Simulation summary

a thermal average over PBEsol's bands (fitted to HSE06's, with spin-orbit coupling) predicts that AlSb has a HSE06 hole conductivity mass m*_cond of 0.391 m_0.

a thermal average over PBEsol's bands (fitted to HSE06's, with spin-orbit coupling) predicts that trigonal InGeS (space group P3̄m1, trigonal) (carriers: holes) has a HSE06 hole conductivity mass m*_cond of 0.257 m_0.